First-principles data

KNbMoO6 (P4bm, no. 100), (001) surface by r2SCAN+rVV10 (remark: may be polar) => surface energy σ 0.86 J m⁻²
KInS (P21/m), +2% biaxial strain in the (001) plane by OFR2 => theoretical bandgap energy 0.96 eV
Ge(SeO3)2 (P21/c, no. 14) by r2SCAN meta-GGA => CBM effective mass 0.99 mₑ
BaAgInSe3 (P21/m), holes by HSE06 + SOC => thermoelectric power (TEP) at 900 K with doping of 1e+18 per cubic centimetre 645 uV/K, thermoelectric power (TEP) at 900 K with doping of 1e+19 per cubic centimetre 448 uV/K, thermoelectric power (TEP) at 900 K with doping of 1e+20 per cubic centimetre 252 uV/K, thermoelectric power (TEP) at 900 K with doping of 1e+21 per cubic centimetre 68 uV/K